[r²SCAN+D3(BJ)] lanthanum zinc vanadium oxide La2ZnVO6 in R-3 (remark: another spin order may be lower): net moment = 1.0 μB/formula unit
[r²SCAN] FeCdIn5 intermetallic in Ama2 (remark: another spin order may be lower): net moment = 2.60 μB/formula unit
[r²SCAN] Eu3Ga4Si2 in P-62m: net moment = 7.06 μB/formula unit
[PBEsol] Cs2MoOBr5 in I4mm (remark: another spin order may be lower): net moment = 1.00 μB/formula unit
[MS-B86bl] CaMoF6 in R-3m (remark: another spin order may be lower): net moment = 2.0 μB/formula unit
[MS-B86bl] VSe5 in Cmcm (remark: other calculations of this phase find no net moment): net moment = 1.00 μB/formula unit
[r²SCAN+U] lithium vanadium oxide Li2VO3 in C2/m: net moment = 0.00 μB/formula unit
[r²SCAN+rVV10] ScMnAl intermetallic in P4/nmm: net moment = 0.00 μB/formula unit
[r²SCAN] Sm3Mg7Ga4 intermetallic in C2/m (remark: 4f moments left out): net moment = 0.00 μB/formula unit
[r²SCAN+rVV10] lutetium sulfide Lu2S3 in Pbcn: net moment = 0.00 μB/formula unit
[HSE06+D3] Cu3Al2Se4Br in I-4m2: net moment = 0.00 μB/formula unit
[r²SCAN+U] Mg2FeInMo2O8 in Imm2: net moment = 0.00 μB/formula unit
[HSE06] cobalt chromium oxide CoCrO4 in Cmcm: net moment = 0.00 μB/formula unit
[r²SCAN] Zr9CoPd8CuPb9 in I-4m2 (remark: the magnetic order is undecided): net moment = 1.81 μB/formula unit
[r²SCAN] FeCo intermetallic in P6_3/mmc: net moment = 4.6 μB/formula unit
[PBEsol] lutetium mercury fluoride Lu2HgF8 in C2/m: net moment = 0.00 μB/formula unit